Compound	Space group	Case	Functional	Near-Fermi-level density of states (DOS, window half-width ≈ 0.4 eV) [states/eV per atom]
hexagonal HfCu2	P6/mmm, No. 191	Au on the Cu site (Au_Cu), substituted fraction x = 1/24	HSE06	0.404